With r²SCAN + spin-orbit coupling, we obtain for alpha-cristobalite GeO2 (space group P41212) a valence-band spin splitting of 0.00 meV and a conduction-band spin splitting of 0.00 meV.
With LDA, we obtain for Sc2CoIn (space group Cmmm, #65) an electronic density of states near the Fermi level (within about 0.4 eV) of 0.634 states/eV per atom, a degree of spin polarisation around E_F of 0.64 % and a highest spin moment of any atom of 0.596 Bohr magnetons.
With r2SCAN, we obtain for MgNi3Sn3 (space group R-3, #148) a bulk resistivity times mean free path along the axis where the product is largest of 18.7 ×10⁻¹⁶ Ω m².
With r²SCAN+rVV10, we obtain for HgAsP (space group Cm) a small-sphere absorption in water over the 400–700 nm range of 7.0 μm²/μm³ and a small-sphere absorption in water over the 700–1350 nm range of 2.3 μm²/μm³.